Calculated properties

According to PET-OMat-S (machine-learned potential), the Rh(Ir) defect (next to 6 Gd and 3 In) in GdIrIn (P31m) (1 out of 9) has a substitution energy of -0.03 eV.
According to PET-OMat-S (machine-learned potential), the Ga(Al) defect in H6AlO4I (C2/c) (1 out of 4) has a substitution energy of 3.21 eV.
According to vdW-DF2, the Cd(In) defect (12-fold site) in Ag7Cu2In3 (Pm) (1 out of 9) (remark: doubtful: it includes the strain energy of another functional's geometry) has a substitution energy of -0.10 eV.
At the r²SCAN level, the Cd(Hg) defect in AgHg2TlS4 (I-42m) (1 out of 8) shows a substitution energy of -1.16 eV.